Computed values

Q: What does HISS give for Zr$_{2}$N$_{2}$Se (P6$_{3}$/mmc) (-0.5% biaxial strain in the (0001) plane)?
A: The lowest optical phonon frequency at Γ (imaginary shown as negative) is 74.12 1/cm.

Task: estimate the r²SCAN result for CoRh$_{2}$Al$_{8}$ (Immm).
Answer: reflectance trough wavelength 550 nm and reflectance at the dip minimum 46 %

Q: What does r²SCAN give for LiCaAlN$_{2}$ (P2$_{1}$/c)?
A: The heat of formation is -1.23 eV atom⁻¹.

Task: estimate the r²SCAN result for a Pt$_{3}$Lu gate electrode on amorphous HfO$_{2}$ (remark: a learned potential made the glass; this method failed a lab check: effective work function on HfO₂).
Answer: gate electrode EWF 4.598 eV

Q: What does r²SCAN give for Sc$_{5}$TiAs$_{6}$ (C2/m)?
A: The heat of formation is -1.48 eV atom⁻¹.

Task: estimate the r²SCAN result for Pt2AgIn4 (R-3m).
Answer: per-atom electron population of the occupied Pt(5d) states 9.1, occupied Pt 5d band centre relative to E$_{F}$ -3.38 eV, per-atom electron population of the occupied Ag(4d) states 9.8, occupied Ag 4d band centre relative to E$_{F}$ -4.86 eV, per-atom electron population of the occupied In(5s) states 1.2 and occupied In 5s band centre relative to E$_{F}$ -5.49 eV

Q: What does r²SCAN with HSE06 band edges give for a scandium vacancy (V$_{Sc}$) in Ca$_{2}$ScSbO$_{6}$ (P2$_{1}$/c) (remark: further charges may be stable)?
A: The transition level (3+/+) below E$_{c}$ is 4.72 eV, the triple acceptor level (2-/3-) above E$_{v}$ is 1.94 eV and the triple acceptor level (2-/3-) below E$_{c}$ is 3.84 eV.

Task: estimate the r²SCAN+U result for CaCoCmO$_{4}$ (I4mm).
Answer: density of states effective mass for electrons 2.3 m₀, N$_{c}$ at 300 K 8.5e+19 cm^-3, spacing of the two lowest conduction bands in the spin channel of the CBM 0.61 eV, effective mass of holes 3.7 m₀, m$_{h}$* (DOS) 5.2 m₀ and valence-band effective DOS at 300 K 3e+20 cm^-3

Task: estimate the r²SCAN result for triclinic SmBO$_{3}$.
Answer: highest longitudinal-optic (LO) polar mode frequency 1463 1/cm

Task: estimate the r²SCAN with HSE06's shift result for glassy B$_{16.1}$Zn$_{16.1}$Si$_{9.1}$O$_{58.6}$ (remark: a learned potential made the glass).
Answer: refractive index at a wavelength of 633 nm 1.636

Q: What does r²SCAN give for PtTl (P6/mmm)?
A: The elastic shear modulus is 40 GPa and the elastic modulus (E) is 107 GPa.

Task: estimate the HSEsol result for a (10-10)-oriented CoAlF6 surface (R-3) (7.2 Å thick layer).
Answer: net spin moment 0.50 μ_B/atom